According to r2SCAN+U, Fe6ZnMgCa8Si16O48 (space group C2) (remark: the magnetic order is undecided) has a net magnetic moment of 0.10 μB/atom.
At the r2SCAN+rVV10 level, BaO3 (space group Aea2) shows a net magnetic moment of 0.00 μB/atom.
According to r2SCAN meta-GGA, BiRh3Mg3 (space group R-3m) has a net magnetic moment of 0.00 μB/atom.
According to r2SCAN+U, Ni2FeF7 (space group P-1) has a net magnetic moment of 0.07 μB/atom.